Q: What does r²SCAN + spin-orbit coupling give for conduction electrons in Ag₃SbSe₄ in #121 (remark: The undoped crystal's own electrons and holes change the coefficient by 10 μV/K or more up to 10¹⁸ per cm³ at 300 K, up to 10¹⁹ at 600 K and up to 10²⁰ at 900 K, and the second set's often at heavier doping and lower temperature too. Those values hang on the gap, and on giving electrons and holes the same relaxation time. r2SCAN can close a real gap. HSE06 gives these bands a gap of 0.45 eV)?
A: The thermoelectric power at 900 K and a carrier density of 1e+18 cm⁻³ is -38 uV/K, the thermoelectric power at 900 K and a carrier density of 1e+19 cm⁻³ is -63 uV/K and the thermoelectric power at 900 K and a carrier density of 1e+20 cm⁻³ is -141 uV/K.

Task: estimate the HSE06 + spin-orbit coupling result for holes in Ba3SrN2F2 in Cm (remark: The holes are so heavy that they may hop rather than move in bands, which the calculation assumes).
Answer: thermoelectric power at 900 K and a carrier density of 1e+18 cm⁻³ 894 uV/K, thermoelectric power at 900 K and a carrier density of 1e+19 cm⁻³ 695 uV/K, thermoelectric power at 900 K and a carrier density of 1e+20 cm⁻³ 497 uV/K and thermoelectric power at 900 K and a carrier density of 1e+21 cm⁻³ 299 uV/K

Task: estimate the r²SCAN + spin-orbit coupling result for conduction electrons in Ba₅Bi₂OTe in #123 (remark: The undoped crystal's own electrons and holes change the coefficient by 10 μV/K or more up to 10¹⁹ per cm³ at 600 K and up to 10¹⁹ at 900 K, and the second set's often at heavier doping and lower temperature too. Those values, of which some even have their sign reversed, hang on the gap, and on giving electrons and holes the same relaxation time. r2SCAN usually makes a gap too narrow).
Answer: thermoelectric power at 900 K and a carrier density of 1e+19 cm⁻³ -148 uV/K, thermoelectric power at 900 K and a carrier density of 1e+20 cm⁻³ -190 uV/K and thermoelectric power at 900 K and a carrier density of 1e+21 cm⁻³ -104 uV/K

Task: estimate the HSE06 + spin-orbit coupling result for electrons in Li2BeH4 in P21/c.
Answer: thermoelectric power at 900 K and a carrier density of 1e+18 cm⁻³ -608 uV/K, thermoelectric power at 900 K and a carrier density of 1e+19 cm⁻³ -411 uV/K, thermoelectric power at 900 K and a carrier density of 1e+20 cm⁻³ -222 uV/K and thermoelectric power at 900 K and a carrier density of 1e+21 cm⁻³ -78 uV/K

Q: What does r²SCAN + spin-orbit coupling give for mobile holes (h⁺) in Si₇C in #215 (remark: The undoped crystal's own electrons and holes change the coefficient by 10 μV/K or more up to 10²⁰ per cm³ at 300 K, up to 10²⁰ at 600 K and up to 10²⁰ at 900 K, and the second set's often at heavier doping and lower temperature too. Those values hang on the overlap, and on giving electrons and holes the same relaxation time. r2SCAN can close a real gap. HSE06 gives these bands a gap of 0.20 eV)?
A: The thermoelectric power at 900 K and a carrier density of 1e+18 cm⁻³ is 54 uV/K, the thermoelectric power at 900 K and a carrier density of 1e+19 cm⁻³ is 60 uV/K, the thermoelectric power at 900 K and a carrier density of 1e+20 cm⁻³ is 102 uV/K and the thermoelectric power at 900 K and a carrier density of 1e+21 cm⁻³ is 110 uV/K.

Q: What does HSE06 + spin-orbit coupling give for electrons in AlSiCN in P3m1?
A: The thermoelectric power at 900 K and a carrier density of 1e+18 cm⁻³ is -707 uV/K, the thermoelectric power at 900 K and a carrier density of 1e+19 cm⁻³ is -509 uV/K, the thermoelectric power at 900 K and a carrier density of 1e+20 cm⁻³ is -315 uV/K and the thermoelectric power at 900 K and a carrier density of 1e+21 cm⁻³ is -141 uV/K.

Q: What does HSE06 give for conduction electrons in TmCuSn in #194?
A: The thermoelectric power at 900 K and a carrier density of 1e+18 cm⁻³ is -7 uV/K, the thermoelectric power at 900 K and a carrier density of 1e+19 cm⁻³ is -7 uV/K, the thermoelectric power at 900 K and a carrier density of 1e+20 cm⁻³ is -7 uV/K and the thermoelectric power at 900 K and a carrier density of 1e+21 cm⁻³ is -7 uV/K.

Task: estimate the HSE06 + spin-orbit coupling result for electrons in CdZnSe2 in Pmn21.
Answer: thermoelectric power at 900 K and a carrier density of 1e+18 cm⁻³ -377 uV/K, thermoelectric power at 900 K and a carrier density of 1e+19 cm⁻³ -191 uV/K and thermoelectric power at 900 K and a carrier density of 1e+20 cm⁻³ -64 uV/K

Task: estimate the r²SCAN + spin-orbit coupling result for conduction electrons in B8 BaO.
Answer: thermoelectric power at 900 K and a carrier density of 1e+18 cm⁻³ -674 uV/K, thermoelectric power at 900 K and a carrier density of 1e+19 cm⁻³ -476 uV/K, thermoelectric power at 900 K and a carrier density of 1e+20 cm⁻³ -282 uV/K and thermoelectric power at 900 K and a carrier density of 1e+21 cm⁻³ -118 uV/K

Task: estimate the HSE06 + spin-orbit coupling result for holes in CaTi2O5 in Pbam.
Answer: thermoelectric power at 900 K and a carrier density of 1e+18 cm⁻³ 846 uV/K, thermoelectric power at 900 K and a carrier density of 1e+19 cm⁻³ 648 uV/K, thermoelectric power at 900 K and a carrier density of 1e+20 cm⁻³ 450 uV/K and thermoelectric power at 900 K and a carrier density of 1e+21 cm⁻³ 252 uV/K

Q: What does r²SCAN + spin-orbit coupling give for conduction electrons in Cu₂MgSnS₄ in #121 (remark: The undoped crystal's own electrons and holes change the coefficient by 10 μV/K or more up to 10¹⁸ per cm³ at 900 K, and the second set's often at heavier doping and lower temperature too. Those values hang on the gap, and on giving electrons and holes the same relaxation time. r2SCAN usually makes a gap too narrow. HSE06 gives these bands a gap of 1.47 eV)?
A: The thermoelectric power at 900 K and a carrier density of 1e+18 cm⁻³ is -260 uV/K, the thermoelectric power at 900 K and a carrier density of 1e+19 cm⁻³ is -246 uV/K and the thermoelectric power at 900 K and a carrier density of 1e+20 cm⁻³ is -119 uV/K.

Q: What does r²SCAN + spin-orbit coupling give for holes in half-Heusler YNiBi in F-43m (remark: The undoped crystal's own electrons and holes change the coefficient by 10 μV/K or more up to 10¹⁸ per cm³ at 300 K, up to 10¹⁹ at 600 K and up to 10²⁰ at 900 K, and the second set's often at heavier doping and lower temperature too. Those values, of which some even have their sign reversed, hang on the gap, and on giving electrons and holes the same relaxation time. HSE06 gives these bands a gap of 0.17 eV)?
A: The thermoelectric power at 900 K and a carrier density of 1e+18 cm⁻³ is -9 uV/K, the thermoelectric power at 900 K and a carrier density of 1e+19 cm⁻³ is 16 uV/K, the thermoelectric power at 900 K and a carrier density of 1e+20 cm⁻³ is 141 uV/K and the thermoelectric power at 900 K and a carrier density of 1e+21 cm⁻³ is 79 uV/K.

Task: estimate the r²SCAN + spin-orbit coupling result for mobile holes (h⁺) in Hf₃SiO₈ in #215 (remark: The holes are so heavy that they may hop rather than move in bands, which the calculation assumes).
Answer: thermoelectric power at 900 K and a carrier density of 1e+18 cm⁻³ 914 uV/K, thermoelectric power at 900 K and a carrier density of 1e+19 cm⁻³ 716 uV/K, thermoelectric power at 900 K and a carrier density of 1e+20 cm⁻³ 518 uV/K and thermoelectric power at 900 K and a carrier density of 1e+21 cm⁻³ 318 uV/K

Q: What does HSE06 + spin-orbit coupling give for holes in Y2Se3 in Fddd?
A: The thermoelectric power at 900 K and a carrier density of 1e+18 cm⁻³ is 633 uV/K, the thermoelectric power at 900 K and a carrier density of 1e+19 cm⁻³ is 435 uV/K, the thermoelectric power at 900 K and a carrier density of 1e+20 cm⁻³ is 242 uV/K and the thermoelectric power at 900 K and a carrier density of 1e+21 cm⁻³ is 85 uV/K.

Q: What does r²SCAN + spin-orbit coupling give for conduction electrons in Y₃ScS₆ in #11?
A: The thermoelectric power at 900 K and a carrier density of 1e+18 cm⁻³ is -619 uV/K, the thermoelectric power at 900 K and a carrier density of 1e+19 cm⁻³ is -423 uV/K, the thermoelectric power at 900 K and a carrier density of 1e+20 cm⁻³ is -226 uV/K and the thermoelectric power at 900 K and a carrier density of 1e+21 cm⁻³ is -59 uV/K.

Task: estimate the r²SCAN + spin-orbit coupling result for mobile holes (h⁺) in TmCuPb in #186 (remark: The undoped crystal's own electrons and holes change the coefficient by 10 μV/K or more up to 10²⁰ per cm³ at 300 K, up to 10²¹ at 600 K and up to 10²¹ at 900 K, and the second set's often at heavier doping and lower temperature too. Those values, of which some even have their sign reversed, hang on the overlap, and on giving electrons and holes the same relaxation time. r2SCAN can close a real gap. In the DFT code and without spin-orbit coupling, HSE06 gives these bands no gap).
Answer: thermoelectric power at 900 K and a carrier density of 1e+18 cm⁻³ -33 uV/K, thermoelectric power at 900 K and a carrier density of 1e+19 cm⁻³ -33 uV/K, thermoelectric power at 900 K and a carrier density of 1e+20 cm⁻³ -32 uV/K and thermoelectric power at 900 K and a carrier density of 1e+21 cm⁻³ 4 uV/K